Calculated properties

compound; space group; system; functional; result
Ca3WO6; P21/c; N on O's site, site 4e at 0.26 0.73 0.43, in the growth that favours it most; r2SCAN with HSE06 band edges; "formation energy with Fermi level at valence band top (charge +3) -3.29 eV; formation energy with Fermi level at valence band top (charge +2) -1.50 eV; formation energy with Fermi level at valence band top (charge 0) 2.44 eV; formation energy with Fermi level at valence band top (charge -1) 4.34 eV"
Au(SeO3)Cl; P-1; H interstitial, atomic chemical potentials pinned by the products of host decomposition; r2SCAN+rVV10 with HSE06 band edges; "formation energy with Fermi level at valence band top (charge +1) -0.96 eV; formation energy with Fermi level at valence band top (charge 0) 0.94 eV"